Simulation summary

According to r2SCAN meta-GGA, K2YBiSe3S in Pm has a mean separation ⟨d⟩ between sulfur and its 6 closest neighbors of 3.056 Å and a mean separation ⟨d⟩ between selenium and its 6 closest neighbors of 3.102 Å.